With r²SCAN, we obtain for tetragonal Be3MgH8 in P-4, #81 a net magnetic moment of 0.00 μB per formula unit.
With GGA-PBE, we obtain for CrB-type YCo in Cmcm a net magnetic moment of 0.00 μB per formula unit.
Calculations on orthorhombic aluminum niobate in Pnnm, #58 with r2SCAN+rVV10 yield a net magnetic moment of 0.00 μB per formula unit.
With HSE, we obtain for tetragonal MoNbO4 in P-42_1m, #113 a net magnetic moment of 0.00 μB per formula unit.
Calculations on tetragonal Li5NS in P4/mmm, #123 with r2SCAN+rVV10 yield a net magnetic moment of 0.00 μB per formula unit.
With r²SCAN, we obtain for La2CuGaO6 in R-3 a net magnetic moment of 0.00 μB per formula unit.
With r²SCAN, we obtain for TaSb2 in C2/m a net magnetic moment of 0.00 μB per formula unit.
With r2SCAN+rVV10, we obtain for trigonal CrAg2O2 in P-3m1, #164 a net magnetic moment of 2.78 μB per formula unit.